Simulation summary

NaCuTe [Pnma] | HSEsol | unit cell volume: 257.4 Å³ | number of atoms in the cell: 12
TlAl2 [P-3m1] | SevenNet-l3i5 (machine-learned potential) (remark: doubtful: it relaxed to a cell whose proportions differ from the given one's by over 8%) | unit cell volume (Z = 1): 64.74 Å³
La5Ga5Al2 [C2/m] | r²SCAN | unit cell volume: 626.9 Å³ | number of atoms in the cell: 24 | volume per atom: 26.12 Å³
SrTiNiAs2 [I-4m2] | HSE06 | unit cell volume: 202.4 Å³ | number of atoms in the cell: 10
BaMgAsCl [P4/nmm] | MACE-MPA-0 (machine-learned potential) | unit cell volume (8 atoms): 231.1 Å³
GaAlSb2 [P3m1] | PBEsol | unit cell volume (16 atoms): 463.1 Å³
LiGaTe2 (lithium gallium ditelluride) [R-3m] | PBEsol | unit cell volume (hexagonal axes, Z = 3): 287.0 Å³
HoPdBi [F-43m] | PBE | unit cell volume: 301.6 Å³ | number of atoms in the cell: 12